Calculated properties

Bi(CO₃)F (space group Amm2) / HSE / electronic dielectric constant 3.18 / lowest zone-centre optical mode frequency 96 cm-1 / highest zone-centre phonon wavenumber with the longitudinal-optical (LO) correction 1615 cm-1
ordered In₀.₈Ga₀.₂P₀.₄As₀.₆(100) (space group Imm2), 8.5 Å slab / r²SCAN / CBM depth below vacuum 4.04 eV
TiO₂ (space group P2₁/c), using the ZrO₂ cell parameters / GGA-PBEsol (remark: doubtful: a control may not isolate what it is meant to, or may not be quite as described) / average nearest-neighbor distance ⟨dNN⟩ 1.853 Å / Ti-site bond length averaged over the 7 nearest neighbours 2.188 Å
W2Mo3 (space group C2/m), (100) surface, 12.8 Å film / GGA-PBE / WF 4.18 eV
Na₃AsS₄(001) (space group P-42₁c), 7.2 Å slab / rev-vdW-DF2 (remark: doubtful: it includes the strain energy of another functional's geometry) / surface energy 0.41 J/m^2
ilmenite-type MnGeO₃ (space group R-3) / PBE+U / enthalpy of formation -2.03 eV/atom
Al2SeS (space group P-6m2), neutral Se vacancy, 32-atom cell, from the pure elements / PBE+D3(BJ) / E_form 3.06 eV
CoIBr (space group I2₁2₁2₁) / r²SCAN+U+rVV10 / atomic volume 32.7 Å^3/atom